{"formula": "WZn3", "sg": "Pm-3m", "xc": "r2SCAN", "magnetic moment [μB per formula unit]": 0.00}
{"formula": "CrLaO3", "sg": "Pnma", "xc": "PBE0", "remark": "not the ground state", "magnetic moment [μB per formula unit]": 3.0}
{"formula": "H6RuZn2", "sg": "Fm-3m", "xc": "r2SCAN", "magnetic moment [μB per formula unit]": 0.00}
{"formula": "PdCrO2", "sg": "R-3m", "xc": "r2SCAN", "magnetic moment [μB per formula unit]": 0.00}
{"formula": "Ba2Se4Zr", "sg": "P42/ncm", "xc": "r2SCAN+rVV10", "magnetic moment [μB per formula unit]": 0.00}
{"formula": "Rh2ZnGe", "sg": "Fm-3m", "xc": "r2SCAN", "magnetic moment [μB per formula unit]": 0.00}
{"formula": "hexagonal FeSe", "xc": "r2SCAN+rVV10", "magnetic moment [μB per formula unit]": 0.00}
{"formula": "La2O6ScV", "sg": "P4/mmm", "xc": "PBE", "remark": "another spin order may be lower", "magnetic moment [μB per formula unit]": 1.99}
{"formula": "FeNbO4", "sg": "I41md", "xc": "r2SCAN+U", "magnetic moment [μB per formula unit]": 0.00}
{"formula": "Cu2MnSiSe4", "sg": "I-42m", "xc": "SCAN", "remark": "other calculations of this phase find no net moment", "magnetic moment [μB per formula unit]": 5.00}
{"formula": "Ti2CrIr2CuGa2", "sg": "Fmm2", "xc": "BEEF-vdW", "remark": "another spin order may be lower", "magnetic moment [μB per formula unit]": 1.15}
{"formula": "Ca2CuF2O2", "sg": "I4/mmm", "xc": "r2SCANh", "magnetic moment [μB per formula unit]": 0.00}
{"formula": "La3O7Rh", "sg": "Cmcm", "xc": "LDA", "magnetic moment [μB per formula unit]": 2.00}
{"formula": "HfTi2SbN2", "sg": "P63/mmc", "xc": "r2SCAN", "magnetic moment [μB per formula unit]": 0.00}
{"formula": "ScZrCoNi2ZnSb3", "sg": "P3m1", "xc": "r2SCAN+rVV10", "magnetic moment [μB per formula unit]": 0.00}
{"formula": "CsCuNaS3", "sg": "C2/m", "xc": "r2SCAN", "magnetic moment [μB per formula unit]": 0.00}
{"formula": "AsCa3N", "sg": "Pnma", "xc": "r2SCAN+rVV10", "magnetic moment [μB per formula unit]": 0.00}
{"formula": "BiK4Li2Sb", "sg": "Pmma", "xc": "HSE06+D3", "magnetic moment [μB per formula unit]": 0.00}
{"formula": "Al2CoCr3S8", "sg": "R3m", "xc": "r2SCAN", "magnetic moment [μB per formula unit]": 0.00}
{"formula": "NaInMoF6", "sg": "P312", "xc": "PBEsol+SOC", "remark": "another spin order may be lower", "magnetic moment [μB per formula unit]": 1.99}
{"formula": "PdTl2", "sg": "I4/mcm", "xc": "PBEsol", "magnetic moment [μB per formula unit]": 0.00}
{"formula": "Ga3N4Y", "sg": "Cm", "xc": "r2SCAN+rVV10", "magnetic moment [μB per formula unit]": 0.00}
{"formula": "Ca3LaAlAs4", "sg": "P-6m2", "xc": "r2SCAN", "magnetic moment [μB per formula unit]": 0.00}
{"formula": "Ni3Pd2V", "sg": "Cmmm", "xc": "r2SCAN", "magnetic moment [μB per formula unit]": 0.03}
{"formula": "Ti3B2", "sg": "Pnnm", "xc": "r2SCAN", "magnetic moment [μB per formula unit]": 0.00}
{"formula": "Co4Ge3Ti", "sg": "I4/mmm", "xc": "PBEsol", "remark": "another spin order may be lower", "magnetic moment [μB per formula unit]": 2.70}
{"formula": "CN2Sr", "sg": "I4/mcm", "xc": "r2SCAN", "magnetic moment [μB per formula unit]": 0.00}
{"formula": "Hg2Pt3Se2", "sg": "I213", "xc": "r2SCAN", "magnetic moment [μB per formula unit]": 0.00}
{"formula": "HgMn5S2Te4", "sg": "P3m1", "xc": "HSE06", "remark": "not the ground state", "magnetic moment [μB per formula unit]": 25.00}
{"formula": "Ho2IrPt", "sg": "P4/mmm", "xc": "r2SCAN", "remark": "4f moments left out; the magnetic order is undecided", "magnetic moment [μB per formula unit]": 0.00}
{"formula": "I3InSn", "sg": "Pnma", "xc": "r2SCAN+rVV10", "magnetic moment [μB per formula unit]": 0.00}
{"formula": "Co3Ge4IrNi4", "sg": "P3m1", "xc": "PBEsol", "remark": "another spin order may be lower", "magnetic moment [μB per formula unit]": 0.65}